Computed values

We ran rVV10+SOC on tetragonal PoGa2S4 [No. 87] and found that its unit cell volume (Z = 2) is 349.9 Å³ and its volume per atom is 24.99 Å³.
We ran r2SCAN meta-GGA on orthorhombic Hf2Ag7Au [No. 38] and found that its unit cell volume is 363.2 Å³ and its number of formula units Z is 2.
When Rb6Li2Ag4Bi3Sb [Cm] is calculated with DFT (PBEsol), the unit cell volume is 1113 Å³, the number of atoms in the cell is 32 and the volume per atom is 34.79 Å³.
We ran r2SCAN meta-GGA on tetragonal Ni4Ir2In2C [No. 123] and found that its unit cell volume (Z = 1) is 115.6 Å³.
We ran r2SCAN+rVV10 on rhombohedral Ca12As6N [No. 148] and found that its unit cell volume (hexagonal axes, 57 atoms) is 1607 Å³ and its volume per atom is 28.19 Å³.
When cubic BaTiO3 [Pm-3m] is calculated with WC, the unit cell volume is 63.16 Å³, the number of formula units Z is 1 and the volume per atom is 12.63 Å³.
When RhIn2 [Pnma] is calculated with r2SCAN meta-GGA, the unit cell volume is 235.7 Å³, the number of atoms in the cell is 12 and the volume per atom is 19.64 Å³.
When MgHf2Ir [Fm-3m] is calculated with DFT (PBEsol), the unit cell volume (Z = 4) is 291.3 Å³.
When Ba2HgAs2 [Pmmn] is calculated with r2SCAN meta-GGA, the unit cell volume is 328.4 Å³ and the number of atoms in the cell is 10.
We ran SCAN on akimotoite (magnesium metasilicate) and found that its unit cell volume (hexagonal axes) is 261.0 Å³ and its number of atoms in the cell is 30.
When MnFeGe [Pnma] is calculated with r2SCAN meta-GGA, the unit cell volume (12 atoms) is 159.8 Å³.
When UPt4Au [F-43m] is calculated with r2SCAN meta-GGA, the unit cell volume is 428.6 Å³ and the number of atoms in the cell is 24.
We ran DFT (PBE) on orthorhombic Te2MoO9 [No. 65] and found that its unit cell volume (Z = 2) is 359.0 Å³ and its volume per atom is 14.96 Å³.
We ran DFT-LDA on monoclinic Sn5Ge3Si2 [No. 8] and found that its unit cell volume is 532.2 Å³ and its number of atoms in the cell is 20.
We ran PET-OMAD-S (machine-learned potential) on orthorhombic Y3LiAg2Mg3 [No. 38] and found that its unit cell volume is 421.6 Å³ and its number of atoms in the cell is 18.
When orthorhombic CaLaInSn [No. 38] is calculated with SG4, the unit cell volume is 244.8 Å³, the number of formula units Z is 2 and the volume per atom is 30.59 Å³.
We ran DFT (PBEsol) on tetragonal Ga6InAlN8 [No. 111] and found that its unit cell volume is 187.3 Å³ and its number of atoms in the cell is 16.
We ran r2SCAN+D3(BJ) on rhombohedral MoSTe [No. 160] and found that its unit cell volume (hexagonal axes, 9 atoms) is 191.1 Å³.
When orthorhombic PbRu3O8 [No. 71] is calculated with r2SCAN meta-GGA, the unit cell volume (Z = 2) is 274.3 Å³.
When Y3NiHfN5 [C2/m] is calculated with r2SCAN meta-GGA, the unit cell volume (Z = 4) is 512.4 Å³.
We ran HSE06 hybrid DFT on pyrochlore lutetium pyrogermanate and found that its unit cell volume is 946.0 Å³ and its number of atoms in the cell is 88.
We ran r2SCAN+D3(BJ) on monoclinic C5H5I3GaN [No. 14] and found that its unit cell volume (Z = 4) is 1155 Å³.
We ran SCAN on cubic CrFe2Al [No. 216] and found that its unit cell volume (16 atoms) is 197.0 Å³.
We ran r2SCAN meta-GGA on monoclinic Cs4H4Se3S [No. 8] and found that its unit cell volume (24 atoms) is 805.2 Å³.
We ran SevenNet-0+D3(BJ) (machine-learned potential) on Rb2AgTlI4 [P2/m] and found that its unit cell volume is 332.8 Å³ and its number of formula units Z is 1.
When tetragonal Mn2Pd3 [No. 139] is calculated with r2SCAN meta-GGA, the unit cell volume (Z = 2) is 147.6 Å³.
We ran r2SCAN+U on rhombohedral La7MgMn4Fe3O24 [No. 146] and found that its unit cell volume (hexagonal axes, Z = 3) is 1388 Å³.
When monoclinic NaMo2O4 [No. 12] is calculated with r2SCAN meta-GGA, the unit cell volume is 164.9 Å³ and the number of formula units Z is 2.
We ran r2SCAN meta-GGA on rhombohedral Pu2Rh3Si [No. 166] and found that its unit cell volume (hexagonal axes) is 309.4 Å³, its number of formula units Z is 3 and its volume per atom is 17.19 Å³.
When orthorhombic Si5C2Ge3 [No. 44] is calculated with DFT (PBEsol), the unit cell volume is 320.5 Å³ and the number of formula units Z is 2.
When hexagonal Sc2CSb [No. 194] is calculated with r2SCAN meta-GGA, the unit cell volume is 143.9 Å³ and the number of formula units Z is 2.
We ran r2SCAN meta-GGA on cubic Ca2ZnGa [No. 225] and found that its unit cell volume (16 atoms) is 388.5 Å³.